We ran r2SCAN with spin–orbit coupling on mobile holes (h⁺) in palmierite-type O₈Sr₃V₂ and found that its Seebeck coefficient at 600 K (doping 1e+18 per cm³) is 827 μV/K, its Seebeck coefficient at 600 K (doping 1e+19 per cm³) is 629 μV/K, its Seebeck coefficient at 600 K (doping 1e+20 per cm³) is 430 μV/K and its Seebeck coefficient at 600 K (doping 1e+21 per cm³) is 232 μV/K.